Computed values

crystal & space group & case & theory & remark & result \\
\hline
cubic LaB6(111)/trigonal La2O3(0001) stack, fit 2 & - & - & r²SCAN+rVV10 with HSE06 band edges & this method failed a lab check: a barrier's change between two metals on one substrate & electron barrier 1.74 eV; hole barrier 3.54 eV \\
BeLa3CrS7 & P6_3, hexagonal & - & r²SCAN & not the ground state & largest spin moment on one atom 2.867 μB \\
WSeS & P-3m1, trigonal & missing S atom (V_S), under the most favorable growth conditions for the defect & r²SCAN+rVV10 with HSE06 band edges & - & formation energy with Fermi level in mid gap 2.22 eV \\
LaPdPtGa2 & P4/nmm, tetragonal & - & r²SCAN & - & net moment 0.00 μB per atom \\